Simulation summary

compound  space group  theory  result
Tl8Si3Te4Se6  #5  r²SCAN+rVV10  volume of the conventional unit cell (42 atoms) 1324 Å³
Cu3Al5  #187  PBEsol  unit cell volume 112.0 Å³; number of atoms in the cell 8